First-principles data

| Formula | Symmetry | Method | Pugh's ratio B/G | Longitudinal sound velocity [km s⁻¹] | vt [km s⁻¹] | Mean sound velocity vm [km s⁻¹] | Debye temperature (ΘD) [K] | Theoretical minimum κL [W/m-K] |
|---|---|---|---|---|---|---|---|---|
| CuCrGeS4 | Imma | DFT (r2SCAN) | 1.86 | 6.17 | 3.45 | 3.84 | 441 | 1.1 |
| Cs2GeS4 | C2/m | r2SCAN+rVV10 | 2.00 | 2.96 | 1.62 | 1.81 | 170 | 0.34 |